DFT results

crystal & space group & functional & mean free-carrier plasma frequency ω$_{pl}$ [eV] \\
\hline
Sc2NiGe & P21/m & PBEsol, from the Fermi surface & 1.91 \\
Al3 Co2 & P$\bar{3}$m1 & r2SCAN, from the Fermi surface & 4.77 \\